Simulation summary

C1 Cr2 Li2 O2 [No. 166] was studied in r2SCAN, where its volume of the conventional unit cell (hexagonal axes) equals 180.8 Å³ and its number of atoms in the cell equals 21.

K4Mg4As2BiSb [I4mm] was studied in LDA, where its volume of the conventional unit cell equals 674.8 Å³ and its number of atoms in the cell equals 24.

Al1 La1 Zn1 [No. 44] was studied in r2SCAN, where its volume of the conventional unit cell equals 276.1 Å³, its number of formula units Z equals 4 and its volume per atom equals 23.00 Å³.

Within r2SCAN, LiLa [Pm-3m] is found to have a volume of the conventional unit cell of 60.40 Å³, a number of atoms in the cell of 2 and a volume per atom of 30.20 Å³.

O6 Sn5 Zn1 [No. 25] was studied in PBE+D3(BJ), where its volume of the conventional unit cell equals 209.4 Å³ and its number of formula units Z equals 1.

In1 Pd1 Pt1 Sc1 [No. 44] was studied in MACE-MPA-0 (machine-learned potential), where its volume of the conventional unit cell equals 143.3 Å³ and its number of formula units Z equals 2.

Within BEEF-vdW, Lu1 Pr1 Se3 [No. 63] is found to have a volume of the conventional unit cell (Z = 4) of 541.6 Å³.

cubic perovskite SrTiO3 was studied in vdW-DF2, where its volume of the conventional unit cell equals 63.60 Å³ and its number of atoms in the cell equals 5.

Cr1 N2 W2 Zr1 [No. 99] was studied in r2SCAN, where its volume of the conventional unit cell (Z = 1) equals 72.02 Å³.

As2 In2 K1 O1 Rb1 [No. 8] was studied in PBEsol, where its volume of the conventional unit cell equals 368.1 Å³ and its number of atoms in the cell equals 14.

Within PBEsol, Ba1 Bi2 Pb1 [No. 123] is found to have a volume of the conventional unit cell of 129.2 Å³, a number of atoms in the cell of 4 and a volume per atom of 32.31 Å³.

Within PBE, ordered In0.5Al0.5P [No. 115] is found to have a volume of the conventional unit cell of 93.69 Å³ and a number of atoms in the cell of 4.

As2 B5 Sb3 [No. 160] was studied in PBE, where its volume of the conventional unit cell (hexagonal axes, 30 atoms) equals 499.6 Å³ and its volume per atom equals 16.65 Å³.

Ca1 O6 Si1 Te1 [No. 188] was studied in r2SCAN, where its volume of the conventional unit cell (18 atoms) equals 214.4 Å³.

Within PBEsol, Al4 As1 P2 Sb1 [No. 111] is found to have a volume of the conventional unit cell of 184.7 Å³ and a number of atoms in the cell of 8.

Ca6Al4Sb7As [Pm] was studied in r2SCAN, where its volume of the conventional unit cell equals 515.3 Å³ and its number of formula units Z equals 1.

Mg3ZrTi2Pd6 [Immm] was studied in HSE06, where its volume of the conventional unit cell equals 388.4 Å³ and its number of formula units Z equals 2.

GdSO4Cl [P21/c] was studied in PBE+U, where its volume of the conventional unit cell equals 425.3 Å³, its number of atoms in the cell equals 28 and its volume per atom equals 15.19 Å³.

Within PBEsol, SnSi4 [R-3m] is found to have a volume of the conventional unit cell (hexagonal axes) of 678.6 Å³ and a number of atoms in the cell of 30.

Hf2Zr2CN2 [R3m] was studied in PBEsol, where its volume of the conventional unit cell (hexagonal axes) equals 284.2 Å³, its number of atoms in the cell equals 21 and its volume per atom equals 13.53 Å³.

Within PET-OMat-S (machine-learned potential), Mo1 Nb3 Ru2 [No. 65] is found to have a volume of the conventional unit cell (12 atoms) of 196.2 Å³.

Cd1 Hg1 Te2 [No. 123] was studied in LDA, where its volume of the conventional unit cell equals 105.5 Å³ and its number of formula units Z equals 1.

Al4 Mg1 [No. 166] was studied in PET-MAD-S 1.6 (machine-learned potential), where its volume of the conventional unit cell (hexagonal axes) equals 255.5 Å³ and its number of atoms in the cell equals 15.

Na2MoO2F4·H2O [No. 19] was studied in r2SCAN+rVV10, where its volume of the conventional unit cell (48 atoms) equals 562.6 Å³.